{"compound": "CuWO₄", "space_group": "P2/c, No. 13", "method": "r²SCAN+U", "stabilization energy of the best altermagnetic state over the best non-altermagnetic state [meV per magnetic atom]": -1.2}